Simulation summary

We ran PBE on GaBSb2 [R3m] and found that its unit cell volume (hexagonal axes) is 287.3 Å³, its number of formula units Z is 3 and its volume per atom is 23.94 Å³.